1. CsK2RuCl8 (space group P2/m, no. 10): r²SCAN+rVV10 unit-cell volume (12 atoms) 322.0 Å³
2. ThCd2 (space group P6/mmm, no. 191): PET-OMat-S (machine-learned potential) cell volume V (Z = 1) 78.07 Å³, volume per atom 26.02 Å³
3. MnFeGa2Rh4O12 (space group P-6m2, no. 187): DFT-HSE06 unit-cell volume (Z = 1) 207.0 Å³, volume per atom 10.35 Å³
4. TiPtSi2 (space group Pmn21, no. 31): DFT-PBEsol cell volume 113.8 Å³, number of formula units Z 2, volume per atom 14.23 Å³
5. CrWO6 (space group P-1, no. 2): r²SCAN+U+rVV10 conventional cell volume (16 atoms) 185.8 Å³, volume per atom 11.61 Å³
6. AlSi3AsSe6 (space group R3m, no. 160): r²SCAN+rVV10 unit cell volume (hexagonal axes, Z = 3) 895.3 Å³, volume per atom 27.13 Å³
7. zirconium dialuminide (space group P6/mmm, no. 191): rMS-RPBEl volume of the conventional unit cell (3 atoms) 54.56 Å³, volume per atom 18.19 Å³
8. gamma-boron: DFT-r2SCAN cell volume V (28 atoms) 195.4 Å³
9. Cs2AuBiI6 (space group P4/mmm, no. 123): DFT-r2SCAN cell volume V (10 atoms) 451.1 Å³, volume per atom 45.11 Å³
10. Mo5B2P (space group I4/mcm, no. 140): DFT-r2SCAN cell volume (32 atoms) 395.5 Å³
11. Ti2TaNbCu8 (space group C2/m, no. 12): DFT-r2SCAN unit cell volume 316.9 Å³, number of formula units Z 2, volume per atom 13.20 Å³
12. SnSiO4 (space group P21/c): DFT-PBEsol unit cell volume 118.2 Å³, number of atoms in the cell 12
13. MgAgN (space group F-43m, no. 216): optB88-vdW volume of the conventional unit cell (12 atoms) 172.0 Å³
14. CaMg5Ga2 (space group Immm): SevenNet-0 (machine-learned potential) (remark: doubtful: it relaxed to a cell whose proportions differ from the given one's by over 8%) volume of the unit cell (16 atoms) 373.5 Å³
15. BaFeSi2O6 (space group I4/mmm, no. 139): DFT-r2SCAN unit cell volume (40 atoms) 567.2 Å³
16. CdZnW2O8 (space group P2): PBEsol+U cell volume V (12 atoms) 139.9 Å³
17. TiCoAg (space group I4mm, no. 107): DFT-PBEsol unit-cell volume 84.62 Å³, number of formula units Z 2
18. NaCl-type yttrium monosulfide: DFT-PBE unit cell volume (8 atoms) 168.8 Å³
19. SrZnSbF (space group R-3m, no. 166): DFT-r2SCAN unit-cell volume (hexagonal axes, 24 atoms) 558.5 Å³
20. L12 Mg3In (space group Pm-3m): HISS cell volume (Z = 1) 90.23 Å³
21. Ti2InC MAX phase: r²SCAN+rVV10 volume of the unit cell 119.0 Å³, number of formula units Z 2
22. Sr2LiSi (space group Amm2, no. 38): rev-vdW-DF2 unit-cell volume 248.9 Å³, number of formula units Z 2, volume per atom 31.11 Å³
23. MgPbSe2 (space group C2/m, no. 12): DFT (LDA) unit-cell volume 388.5 Å³, number of formula units Z 4
24. InSnF3 (space group P-3, no. 147): optB86b-vdW conventional cell volume (20 atoms) 420.0 Å³